Computed values

| Compound | Space group | System | Theory | Remark | Result | observed |
|---|---|---|---|---|---|---|
| Cd$_4$S$_3$Se | I4/mmm, tetragonal | under uniaxial strain of +1% in the [100] direction | r2SCAN-L | - | energy relative to the unstrained cell 0.441 meV/atom; uniaxial stress, positive in tension 0.965 GPa | - |
| RuSbO4 | I41md | - | DFT (r2SCAN) | - | shear modulus 102 GPa; Young's modulus 266 GPa; Poisson ratio 0.31; density 7.04 g/cm³; hydrostatic bulk modulus 226 GPa; universal anisotropy index 2.4 | - |
| cadmium sulfide | P3m1, trigonal | - | GW (G0W0 from r2SCAN) | - | calculated band gap 2.01 eV | CdS (phase not stated): band gap = 2.42 eV (direct, bulk) |
| TlSe-type InGaTe$_2$ | - | - | r2SCAN+rVV10 | has imaginary modes; may be too low, without LO-TO splitting | highest phonon frequency 227 cm-1 | - |
| La$_2$SiO$_4$Se | Pbcm, orthorhombic | N incorporated on the O sublattice ($\mathrm{N_{O}}$), 8e site (0.45, 0.23, 0.62) | r2SCAN with HSE06 band edges | - | transition level above valence band (0/-1) 0.63 eV; transition level below conduction band (0/-1) 3.13 eV | - |
| BaMgPt$_2$Ga$_2$ | P-3m1, trigonal | - | DFT (r2SCAN) | - | volume 21.5 Å³ per atom | - |
| CaPdAs | Pnma | - | DFT (r2SCAN) | - | hole mass (along a) 0.22 m_e; hole mass (along c) 2.1 m_e; hole mass (along b) 5.0 m_e | - |
| LaFeGeSi | P2$_1$/m, monoclinic | - | DFT (r2SCAN) | - | formation energy -0.61 eV per atom | - |
| wolframite-type NiMoO4 | P2/c | -1% biaxial strain in the (010) plane | MACE-MPA-0 (machine-learned potential) | not the ground state | lowest optical phonon at the zone centre (negative if imaginary) 102.2 cm⁻¹ | - |
| Zr$_6$C$_5$ | C2/m, monoclinic | - | DFT (r2SCAN) | - | lowest optical phonon at the zone centre (negative if imaginary) 178.7 cm⁻¹ | - |
| Bi2Ge4O11 | P42/m | - | DFT (r2SCAN) | - | density 4.81 g/cm³; energy above competing phases 118 meV/atom; cohesive energy 4.60 eV/atom | - |
| tetragonal Ga$_2$AsP(100) [zincblende (110)] with a trigonal Sb$_2$Te(0001) overlayer | - | - | r2SCAN+rVV10 | this method failed a lab check: work of separation | work of separation 0.474 J/m² | - |
| LuSbO$_4$ | P2/c, monoclinic | - | MACE-MPA-0 (machine-learned potential) | - | bulk modulus 134 GPa | - |
| Ti$_2$MoAl$_3$(1 0 0) slab | Cmmm, orthorhombic | 6.1-Å-thick slab | DFT (r2SCAN) | - | density of states within about 0.2 eV of the Fermi level 0.664 states/eV per atom | - |
| In$_4$N$_3$Sb | R3m, rhombohedral | - | PET-OMat-S (machine-learned potential) | - | formation energy 0.13 eV per atom | - |
| LiBaTl$_4$ | Cmcm, orthorhombic | - | DFT (r2SCAN) | - | formation energy -0.33 eV per atom | - |